DFT results

Sn3Si2 [No. 74] | AM05 | D(E) averaged from about 0.2 eV below to about 0.2 eV above E_F: 0.059 states/eV per atom
In2SiTe [No. 122] | r2SCAN+rVV10 | shortest In–Si bond length: 2.57 Å | shortest In–Te bond length: 2.92 Å
AuKF6 [No. 166] | r²SCAN | shortest Au–F bond length: 1.91 Å | shortest K–F bond length: 2.86 Å
IrCo2 [Fd-3m] | LDA | D(E) averaged from about 0.2 eV below to about 0.2 eV above E_F: 1.912 states/eV per atom | spin polarization around the Fermi energy: -21.58 % | largest local spin magnetic moment μ_spin: 1.656 μ_B
NpGe3 [No. 221] | r²SCAN | calculated bandgap energy: 0.00 eV
BeB2C2 [No. 58], (100) surface | r²SCAN | E_vac − E_VBM: 4.99 eV
Al18W2Mg3 [No. 227] | r²SCAN | density of electronic states at ε_F: 0.24 per eV per atom
AlMg [No. 123] | BEEF-vdW | lowest zone-center optical phonon frequency (negative if imaginary): 213.3 1/cm
Gd4N2Se2S [No. 12] | r²SCAN | E_form: -2.10 eV per atom
IrGe [No. 62] | r²SCAN | orientation-averaged linear CTE (1000 K): 9.0 10⁻⁶/K | orientation-averaged linear CTE (1300 K): 9.1 10⁻⁶/K
Zr3O [No. 65] | r²SCAN | E_form: -1.52 eV per atom
GaInAg2 [No. 166] | r²SCAN | density of electronic states at ε_F: 0.33 per eV per atom